DFT results

CoAs2 (space group P21/c) was studied in DFT-r2SCAN (remark: By 300 K the gap moves by over half of itself, which is too much for a theory of second order), where its ⟨ε<sub>static</sub>⟩ equals 37.3, its average polar optical phonon energy ħω_po equals 38 meV and its average phonon energy equals 27 meV.